At the r²SCAN+rVV10 level, GeI3Rb in Cc, monoclinic shows a change of the mean refractive index with pressure of 196.38 10⁻³ per GPa, a largest stress-optic coefficient of 247.54 per TPa, a largest acousto-optic figure of merit for longitudinal sound of 2042.52 10⁻¹⁵ s³/kg and a largest Brillouin figure n⁷p²/ρv of 12757 10⁻⁹ m² s/kg.
According to r²SCAN+rVV10, Tl3(HSeO3)(SeO4)·2H2O in P1, triclinic has a change of the mean refractive index with pressure of 46.09 10⁻³ per GPa and a largest Brillouin figure n⁷p²/ρv of 574.7 10⁻⁹ m² s/kg.
According to r²SCAN+rVV10, Cl3Rb in R-3m, rhombohedral has a change of the mean refractive index with pressure of 40.65 10⁻³ per GPa, a largest stress-optic coefficient of 47.12 per TPa, a largest acousto-optic figure of merit for longitudinal sound of 66.84 10⁻¹⁵ s³/kg and a largest Brillouin figure n⁷p²/ρv of 1067 10⁻⁹ m² s/kg.
According to r²SCAN+rVV10, AuH2P in P4222, tetragonal has a change of the mean refractive index with pressure of 249.93 10⁻³ per GPa, a largest stress-optic coefficient of 574.7 per TPa, a largest acousto-optic figure of merit for longitudinal sound of 7916.38 10⁻¹⁵ s³/kg and a largest Brillouin figure n⁷p²/ρv of 51043.1 10⁻⁹ m² s/kg.
At the r²SCAN+rVV10 level, Ba2AsBr in R-3m shows a change of the mean refractive index with pressure of 36.07 10⁻³ per GPa, a largest stress-optic coefficient of 14.67 per TPa, a largest acousto-optic figure of merit for longitudinal sound of 81.37 10⁻¹⁵ s³/kg and a largest Brillouin figure n⁷p²/ρv of 1079 10⁻⁹ m² s/kg.
According to r2SCAN, Tl2(OH)Cl in P21/m has a change of the mean refractive index with pressure of 86.70 10⁻³ per GPa, a largest stress-optic coefficient of 100.25 per TPa, a largest acousto-optic figure of merit for longitudinal sound of 388.04 10⁻¹⁵ s³/kg and a largest Brillouin figure n⁷p²/ρv of 2104.5 10⁻⁹ m² s/kg.
According to r2SCAN, BaH2I2Sr in P4mm, tetragonal has a change of the mean refractive index with pressure of 48.95 10⁻³ per GPa, a largest stress-optic coefficient of 27.07 per TPa and a largest acousto-optic figure of merit for longitudinal sound of 129.4 10⁻¹⁵ s³/kg.
At the r²SCAN+rVV10 level, LiGaSnS4 in I-4 shows a change of the mean refractive index with pressure of 29.99 10⁻³ per GPa, a largest stress-optic coefficient of 34.94 per TPa, a largest acousto-optic figure of merit for longitudinal sound of 31.57 10⁻¹⁵ s³/kg and a largest Brillouin figure n⁷p²/ρv of 917 10⁻⁹ m² s/kg.
At the r²SCAN+rVV10 level, BaSrNH in R-3m shows a change of the mean refractive index with pressure of 24.97 10⁻³ per GPa, a largest stress-optic coefficient of 39.86 per TPa, a largest acousto-optic figure of merit for longitudinal sound of 45.75 10⁻¹⁵ s³/kg and a largest Brillouin figure n⁷p²/ρv of 1164 10⁻⁹ m² s/kg.
According to r²SCAN+rVV10, chalcopyrite CdP2Si has a change of the mean refractive index with pressure of -3.42 10⁻³ per GPa, a largest stress-optic coefficient of 39.1 per TPa, a largest acousto-optic figure of merit for longitudinal sound of 16.66 10⁻¹⁵ s³/kg and a largest Brillouin figure n⁷p²/ρv of 158.5 10⁻⁹ m² s/kg.
According to r²SCAN+rVV10, BaBr5Sc in C2/c, monoclinic has a change of the mean refractive index with pressure of 57.64 10⁻³ per GPa, a largest stress-optic coefficient of 25.05 per TPa, a largest acousto-optic figure of merit for longitudinal sound of 108.3 10⁻¹⁵ s³/kg and a largest Brillouin figure n⁷p²/ρv of 858.8 10⁻⁹ m² s/kg.
According to r²SCAN+rVV10, AsH2K in C2, monoclinic has a change of the mean refractive index with pressure of 47.46 10⁻³ per GPa, a largest stress-optic coefficient of 40.81 per TPa, a largest acousto-optic figure of merit for longitudinal sound of 105.87 10⁻¹⁵ s³/kg and a largest Brillouin figure n⁷p²/ρv of 762 10⁻⁹ m² s/kg.
At the r²SCAN+rVV10 level, BaS3 in P-421m, tetragonal shows a change of the mean refractive index with pressure of 28.65 10⁻³ per GPa, a largest stress-optic coefficient of 13.6 per TPa, a largest acousto-optic figure of merit for longitudinal sound of 47.85 10⁻¹⁵ s³/kg and a largest Brillouin figure n⁷p²/ρv of 797.1 10⁻⁹ m² s/kg.
According to r2SCAN, Cl5Li2NORu in Pmn21, orthorhombic has a change of the mean refractive index with pressure of 43.23 10⁻³ per GPa, a largest stress-optic coefficient of 15.11 per TPa, a largest acousto-optic figure of merit for longitudinal sound of 44.16 10⁻¹⁵ s³/kg and a largest Brillouin figure n⁷p²/ρv of 989.3 10⁻⁹ m² s/kg.
According to r²SCAN+rVV10, AgBaFSe in P4/nmm, tetragonal has a change of the mean refractive index with pressure of 6.40 10⁻³ per GPa, a largest stress-optic coefficient of 14.77 per TPa, a largest acousto-optic figure of merit for longitudinal sound of 4.97 10⁻¹⁵ s³/kg and a largest Brillouin figure n⁷p²/ρv of 181 10⁻⁹ m² s/kg.
According to r²SCAN+rVV10, KAlTe2 in I4/mcm has a change of the mean refractive index with pressure of 46.10 10⁻³ per GPa, a largest stress-optic coefficient of 32.09 per TPa, a largest acousto-optic figure of merit for longitudinal sound of 69.6 10⁻¹⁵ s³/kg and a largest Brillouin figure n⁷p²/ρv of 1367.6 10⁻⁹ m² s/kg.